Calculated properties

| formula | space group | functional | remark | result |
|---|---|---|---|---|
| La1 Pt1 | Cmcm | r²SCAN | - | La 5d orbital occupancy per atom 2.1; E_F-referenced center of mass of the occupied La 5d partial DOS -2.74 eV; La 4f orbital occupancy per atom 0.2; E_F-referenced center of mass of the occupied La 4f partial DOS -2.53 eV; Pt 5d orbital occupancy per atom 8.9; E_F-referenced center of mass of the occupied Pt 5d partial DOS -3.38 eV |
| C14H21NO3 | P21 | r2SCAN+rVV10 shifted to the HSE06 gap | - | real part of the refractive index at 589 nm with the electric field 41° off the a axis 1.56; b-axis refractive index at 589 nm 1.78; RI at 589 nm (27° from the c axis) 1.83 |
| O6 Te1 Y2 | P212121 | r²SCAN | - | highest LO frequency of the IR-active modes 767 cm^-1 |
| As4 Ca1 Ru4 Sr1 | Cmmm | r²SCAN | - | magnetic moment per atom 0.00 Bohr magnetons per atom |
| EuHf(PO4)2 | C2/m | r²SCAN | - | energy separation between the spin-up and spin-down valence band maxima 4.56 eV; opposite-spin conduction band edge above the CBM 0.10 eV |
| F6 Ru1 Y1 | C2/m | r²SCAN | - | d_NN(Ru–F) 1.97 Å; d_NN(Y–F) 2.15 Å |
| Ta3W | Cmmm | r²SCAN | - | bare Drude plasma energy 7.46 eV; lowest of the three principal unscreened plasma energies 7.07 eV; lowest plasmon energy ħω_pl 23.27 eV; α_s (opaque sample) 34 %; fraction of daylight transmitted by a 10-nm-thick film 27 %; width of the energy range where the principal components of Re ε differ in sign 0.00 eV |
| Al3 Mg1 Pd4 Sr2 | P-4m2 | r²SCAN | - | average Sr Bader charge 1.39 e; average Mg Bader charge 1.47 e; average Pd Bader charge -2.04 e; average Al Bader charge 1.30 e |
| Au2AgSn | P4/mmm | HSE06 | - | density of electronic states g(E) within roughly 0.2 eV on either side of the Fermi level 0.233 states/eV per atom; Fermi velocity averaged over the Fermi surface 11.66 10⁵ m/s; G_VRH 15.68 GPa; E_VRH 44.68 GPa; elastic tensor component C11 104.3 GPa; elastic tensor component C12 99.96 GPa |
| Cl8 N1 Sc5 | C2/m | r²SCAN | - | magnetic moment per atom 0.02 Bohr magnetons per atom |
| B6C | R-3m | r²SCAN | - | frequency of the lowest Γ-point optical mode (negative values denote imaginary frequencies) 435.1 cm^-1 |
| Au2 Nb1 Pd9 | P4/mmm | r²SCAN | - | plasma energy 3.35 eV; root-mean-square Fermi velocity 2.79 ×10⁵ m/s; electrical resistivity times electron MFP 14.9 ×10⁻¹⁶ Ω m²; smallest principal plasma frequency 3.17 eV; maximum plasma frequency 3.44 eV; resistivity × MFP along the best axis 14.2 ×10⁻¹⁶ Ω m² |
| La3 Pt2 Si4 Zn2 | Immm | r²SCAN | - | mean imaginary part of the interband dielectric function from 800 to 2500 nm 27 |
| ZrTi3N | Pm-3m | r²SCAN | - | average on-site force constant of Zr 154 N/m; average on-site force constant of Ti 140 N/m; average on-site force constant of N 197 N/m |
| Au1 Ga6 Sr1 | P4/mmm | WC | - | density of electronic states g(E) within roughly 0.2 eV on either side of the Fermi level 0.291 states/eV per atom |
| Cmcm BaPd(010) on I4/mcm KN3(112) | - | r2SCAN+rVV10 with HSE06 band edges | this method failed a lab check: a barrier's change between two metals on one substrate | n-type SBH 1.11 eV; p-type SBH 4.41 eV |
| Cs2 Ni3 Se4 | Fmmm | HSE06 + SOC | - | 900 K conductivity-to-relaxation-time ratio (undoped) 0.00010 ×10¹⁸ per Ω m s |
| Ga2HfS4 | P3m1 | DD-RSH-CAM with spin-orbit coupling | - | calculated bandgap energy 1.71 eV |
| cubic SrCl2(111) on top of rhombohedral GeSb2Te4(0001) | - | r2SCAN+rVV10 | - | separation work 0.174 J m⁻²; minimum atom–atom distance between film and substrate 3.62 Å; interface dipole (ID) 0.109 eV |
| Be3 Cd2 Se7 Zn2 | R3m | r²SCAN | - | frequency of the lowest Γ-point optical mode (negative values denote imaginary frequencies) 26.18 cm^-1; average lattice thermal conductivity at room temperature 6.929 W/m-K; phonon thermal conductivity κ_ph in the plane normal to c at room temperature 8.049 W/m-K; c-axis component of the lattice thermal conductivity tensor at room temperature 4.689 W/m-K; direction-averaged lattice contribution to the thermal conductivity at room temperature with every element isotopically pure 7.266 W/m-K |
| At1 Br5 K2 | P-1 | r2SCAN+rVV10 | - | calculated bandgap energy 1.83 eV |
| Cs3 H5 Pd1 | P4/mbm | r²SCAN | - | optical permittivity ε_opt 3.20; ionic dielectric constant 6.77; refractive index n 1.79; n_max − n_min 0.047; below-gap reflectance 0.080; electronic polarizability α_e 21.1 Å³ per formula unit |
| Bi1 Cu1 O3 | Fd-3m | r2SCAN+U | - | calculated bandgap energy 0.00 eV |
| Bi4As4Se8TeS3 | Pm | rev-vdW-DF2 | - | ΔE_mix vs. R-3m BiAsSe2Te and R-3m BiAsSe2S 8.970 meV/atom |